Computed values

Co2IrPt [#166] by r2SCAN -> interband ε_2 at 0.5 eV 79, interband ε_2 at 0.75 eV 69, interband ε_2 at 1 eV 57, interband ε_2 at 1.25 eV 45, interband ε_2 at 1.5 eV 37, interband ε_2 at 2 eV 27
YAgOTe [#129] by r2SCAN -> atomic volume 20.4 A^3/atom
W5Ag [#65], -1% isotropic strain within the (001) plane by PBEsol -> atomic volume 15.8 A^3/atom
Ca2MnAl2Si4BO16 [#2] by r2SCAN+U -> occupation n_2p per B atom 1.0, mean energy of the filled boron 2p states measured from the valence band edge -6.77 eV, occupation n_2p per O atom 5.1, mean energy of the filled oxygen 2p states measured from the valence band edge -3.79 eV
Sr2AgIn [#11] by r2SCAN (remark: metallic, and in good metals electrons carry most of the heat) -> bulk modulus divided by modulus of rigidity 3.39, v_l 2.77 km s⁻¹, shear wave velocity 1.28 km s⁻¹, average sound speed v_avg 1.44 km s⁻¹, Debye temp. 132 K, glass limit of κ_lat 0.28 W/m·K
Nb3Sn0.25Rh0.75 [#223], random solid solution by r2SCAN -> formation energy per atom -0.28 eV/atom
yttrium tantalate [#115] by r2SCAN (remark: doubtful) -> directionally averaged hole effective mass (harmonic mean) 1.381 m_e
Ta2NbRu3 [Pmma] by r2SCAN -> elastic stiffness constant C44 53.6 GPa, elastic stiffness constant C55 95.5 GPa, elastic stiffness constant C66 61.2 GPa
Li2AgAsS4(100) [#121], slab thickness = 5.5 Å by sX-LDA -> E_vac − E_CBM 3.76 eV
TiN(001) on Al-ended LiAlO2(101) (γ-LiAlO2 structure) by r2SCAN+rVV10 with HSE06 band edges -> n-type Schottky barrier 1.92 eV
TiMn4Co10Ga5 [#166] by r2SCAN -> elastic stiffness constant C11 347 GPa, elastic stiffness constant C12 117 GPa, elastic stiffness constant C13 89.4 GPa, elastic stiffness constant C33 379 GPa, elastic stiffness constant C44 84.1 GPa, elastic stiffness constant C14 -46.6 GPa
herbertsmithite (Cu3Zn(OH)6Cl2), calculated at 300 K by r2SCAN -> κ_L ∥ a (within one 100 nm grain) 3.5 W/m·K, lattice contribution to the thermal conductivity along b within one grain of size 100 nm 3.5 W/m·K, intragrain lattice thermal conductivity along c for a grain size of 100 nm 4.8 W/m·K
lithium samarium tungstate [#2] by r2SCAN -> atomic volume 12.7 A^3/atom
Ni5Cu7 [#12] by r2SCAN -> maximum integrated spin magnetization within an atomic sphere 0.55 Bohr magnetons
MnRh4ZnGa2 [P4/mmm] by r2SCAN -> maximum integrated spin magnetization within an atomic sphere 3.87 Bohr magnetons
Mg3In8 [#12] by r2SCAN -> elastic stiffness constant C46 -0.4 GPa
BaIrIn3 [#221] by r2SCAN -> elastic stiffness constant C11 169 GPa, elastic stiffness constant C12 20.4 GPa, elastic stiffness constant C44 15.5 GPa
Ba2InGaO5 [Imma], Mg on Ga's site by r2SCAN with HSE06 band edges (remark: further charges may be stable) -> emission FWHM at room temperature for electron capture in charge state 0 0.59 eV
SrCaTc2O8 [#82] by r2SCAN -> unsigned quadrupole coupling constant (QCC) of Ca 0.198 MHz, highest Ca NQR frequency 0.042 MHz
Si2O3Cl2 [R-3] by HSE06 -> calculated minimum direct band gap 7.32 eV, calculated E_g^SOC 7.31 eV
CsAsS [C2/m] by r2SCAN+rVV10 -> unsigned quadrupole coupling constant (QCC) of As 118 MHz, highest As NQR frequency 59.5 MHz, electric field gradient (EFG) V_zz at sulfur nuclei 19.2 ×10²¹ V/m², sulfur electric field gradient (EFG) asymmetry parameter 0.08, unsigned quadrupole coupling constant (QCC) of S 32.2 MHz, highest S NQR frequency 16.1 MHz
Y5Sn4 [#193] by r2SCAN -> closest Y–Sn contact distance 2.99 angstrom, smallest yttrium–yttrium separation d_min 3.30 angstrom
BaZrN2 [#122] by SevenNet-0+D3(BJ) (machine-learned potential) -> elastic stiffness constant C44 33.31 GPa, ν_H 0.373, v_L (polycrystal) 4.119 km s⁻¹, shear sound speed (polycrystalline) 1.853 km s⁻¹, Debye characteristic temperature from elastic data 230.1 K
BaPdZn2 [#166] by r2SCAN -> orbital-resolved DOS at E_F for Ba 5d (eV⁻¹ per Ba atom) 0.97, orbital-resolved DOS at E_F for Pd 4d (eV⁻¹ per Pd atom) 0.13, orbital-resolved DOS at E_F for Zn 3d (eV⁻¹ per Zn atom) 0.008
RbGdBeF6 [P21/m] by r2SCAN -> average atomic basin volume of rubidium from Bader analysis 24.5 Å3, average atomic basin volume of gadolinium from Bader analysis 13.6 Å3, average atomic basin volume of beryllium from Bader analysis 1.3 Å3, average atomic basin volume of fluorine from Bader analysis 14.6 Å3
UCdO4 [#166], +1.5% isotropic strain within the (0001) plane by HSE06 -> calculated band gap 3.53 eV
CuGeF6 [P-1] by Boltzmann equation in r2SCAN (remark: without scattering by spins) -> ratio of maximum to minimum directional lattice thermal conductivity at room temperature from the Boltzmann transport equation with the r2SCAN functional 2.10, 300 K lattice thermal conductivity (LTC) in the lowest-κ direction from r2SCAN Boltzmann transport calculations 3.10 W/m·K, r2SCAN direction-averaged lattice thermal conductivity κ_L at room temperature 4.96 W/m·K
SrNiF6 [#166], substitutional oxygen on the fluorine site (O_F) by r2SCAN with HSE06 band edges -> number of unpaired electrons per defect of charge +1 0.00, number of unpaired electrons per defect of charge 0 1
AgAsSe2 [#166], conduction electrons by r2SCAN with spin–orbit coupling (remark: The undoped crystal's own electrons and holes change the coefficient by 10 μV/K or more up to 10¹⁹ per cm³ at 300 K, up to 10²⁰ at 600 K and up to 10²⁰ at 900 K, and the second set's often at heavier doping and lower temperature too. Those values hang on the gap, and on giving electrons and holes the same relaxation time. r2SCAN usually makes a gap too narrow. HSE06 gives these bands a gap of 0.36 eV) -> Seebeck coefficient α for a doping density of 1e+18/cm³ at 600 K -23 uV/K, Seebeck coefficient α for a doping density of 1e+19/cm³ at 600 K -53 uV/K, Seebeck coefficient α for a doping density of 1e+20/cm³ at 600 K -170 uV/K, Seebeck coefficient α for a doping density of 1e+21/cm³ at 600 K -76 uV/K
Ti4MoCu3 [#123] by r2SCAN -> softest optical mode frequency at q = 0 (negative if unstable) 68.21 cm-1
Fr2KGa3F12 [#166] by r2SCAN -> formation energy relative to the convex hull 0.0 meV/atom, ρ 5.12 g/cm3, formation energy E_f calculated with spin–orbit coupling (SOC) -3.021 eV/atom
MgZrRu4 [#216] by PBEsol+SOC -> calculated band gap 0.00 eV